DFT results

r2SCAN run on monoclinic K₂CeNpN₄ (P2/m) finished: electrons per atom (filled shells, Np 6d) = 1.9, band centre from the valence band top (filled shells, Np 6d) = -2.70 eV, electrons per atom (filled shells, Np 5f) = 3.8, band centre from the valence band top (filled shells, Np 5f) = -1.20 eV, electrons per atom (filled shells, N 2p) = 3.8, band centre from the valence band top (filled shells, N 2p) = -1.96 eV
r2SCAN run on Ce3As2N2 (C2/m) finished: electrons per atom (filled shells, Ce 5d) = 1.9, band centre from the valence band top (filled shells, Ce 5d) = -2.71 eV, electrons per atom (filled shells, Ce 4f) = 1.0, band centre from the valence band top (filled shells, Ce 4f) = -1.24 eV, electrons per atom (filled shells, As 4s) = 1.5, band centre from the valence band top (filled shells, As 4s) = -9.64 eV
r2SCAN run on tetragonal CsSb₄F₁₃ (I-4) finished: electrons per atom (filled shells, Cs 5p) = 6.0, band centre from the valence band top (filled shells, Cs 5p) = -5.01 eV, electrons per atom (filled shells, Sb 5s) = 1.7, band centre from the valence band top (filled shells, Sb 5s) = -4.82 eV, electrons per atom (filled shells, Sb 5p) = 1.2, band centre from the valence band top (filled shells, Sb 5p) = -3.42 eV
r2SCAN run on orthorhombic DyMnGe (Pnma) finished: electrons per atom (filled shells, Ge 4p) = 3.4, band centre from the Fermi level (filled shells, Ge 4p) = -2.73 eV
r2SCAN+rVV10 run on triclinic NbI₂Br₂Cl (P-1) finished: electrons per atom (filled shells, Nb 4d) = 3.7, electrons per atom (filled shells, I 5p) = 5.1, band centre from the valence band top (filled shells, I 5p) = -1.54 eV, electrons per atom (filled shells, Br 4p) = 5.2, band centre from the valence band top (filled shells, Br 4p) = -2.22 eV, electrons per atom (filled shells, Cl 3p) = 5.3
r2SCAN run on Ti3Pd2Sn3 (P-62m) finished: electrons per atom (filled shells, Ti 3d) = 2.9, band centre from the Fermi level (filled shells, Ti 3d) = -1.81 eV, electrons per atom (filled shells, Pd 4d) = 9.3, band centre from the Fermi level (filled shells, Pd 4d) = -3.81 eV, electrons per atom (filled shells, Sn 5s) = 1.4, band centre from the Fermi level (filled shells, Sn 5s) = -7.92 eV
r2SCAN run on orthorhombic PbSbO₂Br (Cmcm) finished: electrons per atom (filled shells, Sb 5p) = 1.6, band centre from the valence band top (filled shells, Sb 5p) = -3.61 eV, electrons per atom (filled shells, O 2p) = 5.0, band centre from the valence band top (filled shells, O 2p) = -3.37 eV, electrons per atom (filled shells, Br 4p) = 5.5, band centre from the valence band top (filled shells, Br 4p) = -1.84 eV
r2SCAN run on monoclinic Ti₆CN₃ (P2₁/m) finished: electrons per atom (filled shells, Ti 3d) = 2.7, band centre from the Fermi level (filled shells, Ti 3d) = -2.45 eV, electrons per atom (filled shells, C 2p) = 3.4, band centre from the Fermi level (filled shells, C 2p) = -3.47 eV, electrons per atom (filled shells, N 2p) = 4.1, band centre from the Fermi level (filled shells, N 2p) = -5.23 eV